DFT results

[at 0 K, r2SCAN+rVV10] CuInSiTe4 (I-4, tetragonal): largest clamped Pockels coefficient r = 6.28 pm/V, largest clamped n³r = 191.6 pm/V, clamped n³r over the permittivity along the field in the best direction = 16.26 pm/V
[at 0 K, r2SCAN] MgBe2Se3 (Cmc21): largest clamped Pockels coefficient r = 0.96 pm/V, largest clamped n³r over the permittivity along the field = 1.40 pm/V, clamped n³r in the best direction = 11.37 pm/V